Computed values

Compound & Symmetry & Functional & Harmonic heat capacity at 298 K by a learned potential [J/(mol K)] \\
\hline
chromium orthoniobate (CrNbO₄) & No. 109 & a learned potential, harmonic, at constant volume, on a structure that the potential relaxed and DFT didn't & 108.6 \\
GeRh₂Sn₆ & No. 164 & PET-MAD, harmonic, at constant volume, on a structure that the potential relaxed and DFT didn't & 216.0 \\
AuMgO₃Y & No. 160 & PET-MAD, harmonic, at constant volume, on a structure that the potential relaxed and DFT didn't & 120.0 \\
HfLaMnO₅ & No. 55 & PET-OMat, harmonic, at constant volume, on a structure that the potential relaxed and DFT didn't & 160.0 \\
IrIn5 & I4/mcm & a learned potential, harmonic, at constant volume, without any electrons' part, on a structure that the potential relaxed and DFT didn't & 145.8 \\
CaLaNbNiO₆ & No. 2 & a learned potential, harmonic, at constant volume, without any electrons' part, on a structure that the potential relaxed and DFT didn't & 197 \\
BiLi₈Mg₄₈O₆₄Sc₇ & No. 139 & a learned potential, harmonic, at constant volume, without any electrons' part, on a structure that the potential relaxed and DFT didn't & 2368 \\
Ca₃O₅Zn₂ & No. 55 & PET-MAD, harmonic, at constant volume, on a structure that the potential relaxed and DFT didn't & 207 \\